Simulation summary

Crystal, Space group, Method, Remark, Result
Ag2As4Ba, "I4/mmm, #139", HSEsol, -, magnetic moment per formula unit 0.00 μB
Nb4NiP, "P4/nbm, #125", r2SCAN, -, total magnetic moment 0.00 μB per formula unit
CsLuO2, "Ima2, #46", r2SCAN, -, magnetic moment 0.00 μB/formula unit
marcasite-type ruthenium diphosphide, "Pnnm, #58", r²SCAN+rVV10, -, magnetic moment 0.00 μB/formula unit
EuMg5Sb4, "P-3m1, #164", r²SCAN+rVV10, -, total spin moment 6.99 μB/formula unit
N3TaZr, "R-3, #148", HSE06+D3, -, magnetic moment 0.00 μB per formula unit
BaInP, "Pnma, #62", r2SCAN, -, net moment per formula unit 0.00 μB
HfK2Se3, "Cmc21, #36", r²SCAN+rVV10, -, magnetic moment 0.00 μB per formula unit
MgMnCoPt, P42/mmc, r2SCAN, another spin order may be lower, net moment 5.31 μB/formula unit
CFTS, "P-42m, #111", HSE06, other calculations of this phase find no net moment, net moment per formula unit 4.0 μB
Ni12P7Sc2, "P-6, #174", PBEsol, -, magnetic moment 0.00 μB/formula unit
Be4Si, "I4/m, #87", r2SCAN, -, magnetic moment 0.00 μB per formula unit